Calculated properties

LiAgF4 (lithium silver fluoride) (C2/c, #15) by r2SCAN -> energy above hull 0.0 meV/atom, cohesive energy 3.22 eV/atom, density 4.41 g/cm³
Cs4LiNp3O12 (cesium lithium neptunium oxide) (Immm, #71) by r2SCAN -> energy above hull 50 meV/atom, cohesive energy 5.22 eV/atom, density 6.93 g/cm³, formation energy with spin-orbit coupling -2.679 eV/atom
CsBaAs3 (cesium barium arsenide) (C2/m, #12) by r²SCAN+rVV10 -> energy above hull 16 meV/atom, cohesive energy 3.29 eV/atom, density 4.72 g/cm³
Cs2Ni(SO4)2·6H2O (P21/c, #14) by r²SCAN+U -> energy above hull 0.0 meV/atom, density 2.90 g/cm³
C5H5NCl2 (P21/m, #11) by r²SCAN+rVV10 -> energy above hull 236 meV/atom, cohesive energy 4.62 eV/atom, density 1.65 g/cm³
K7Cu3O8 (potassium copper oxide) (P-1, #2) by r2SCAN -> energy above hull 3 meV/atom, cohesive energy 3.46 eV/atom, density 3.13 g/cm³
Fr(NH3)NH2 (Pnma) by r2SCAN -> energy above hull 0.0 meV/atom, density 4.24 g/cm³, formation energy with spin-orbit coupling -0.368 eV/atom
calcium magnesium tungstate (Ca2MgWO6) (C2/m, #12) by r2SCAN -> energy above hull 19 meV/atom, cohesive energy 6.08 eV/atom, density 5.49 g/cm³, formation energy with spin-orbit coupling -2.988 eV/atom
ZnMnO5P (C2/c, #15) by r²SCAN+U -> energy above hull 25 meV/atom, density 4.25 g/cm³
CuBa3Sb2O9 (C2/m, #12) by r²SCAN+U -> energy above hull 7 meV/atom, density 6.98 g/cm³, formation energy with spin-orbit coupling -2.255 eV/atom
C10H14N3O8P (P-1, #2) by r²SCAN+rVV10 -> energy above hull 550 meV/atom, cohesive energy 4.45 eV/atom, density 1.66 g/cm³
C15H19NO2S (P-1, #2) by r²SCAN+rVV10 -> energy above hull 229 meV/atom, cohesive energy 4.66 eV/atom, density 1.35 g/cm³
KPb2CuF8 (P-1) by r2SCAN -> energy above hull 98 meV/atom, cohesive energy 3.77 eV/atom, density 5.53 g/cm³, formation energy with spin-orbit coupling -2.260 eV/atom
CoBO3 (P-1, #2) by r²SCAN+U -> energy above hull 114 meV/atom, density 3.30 g/cm³
sodium dichromate(VI) (Na2Cr2O7) (P-1, #2) by r2SCAN -> energy above hull 0.0 meV/atom, cohesive energy 4.59 eV/atom, density 2.78 g/cm³; vs lab value: cohesive energy 4730.6 kJ/mol, or 4.4572 eV per atom (enthalpy of atomisation at 298 K), density 2.52 g/cm³ (286 K)
Na3IrF6 (sodium iridium fluoride) (P21/c, #14) by r2SCAN -> energy above hull 4 meV/atom, cohesive energy 4.03 eV/atom, density 4.92 g/cm³, formation energy with spin-orbit coupling -2.480 eV/atom